Na2P3 (Fmmm) | DFT (r2SCAN) | valence-band separation E_v1 − E_v2: 0.76 eV
C12H15N3S (P-1) | r2SCAN+rVV10 | valence-band separation E_v1 − E_v2: 0.10 eV
CaAg2SiS4 (I222) | DFT (r2SCAN) | valence-band separation E_v1 − E_v2: 1.81 eV
cubic CsClO4 (F-43m) | DFT (r2SCAN) | valence-band separation E_v1 − E_v2: 0.00 eV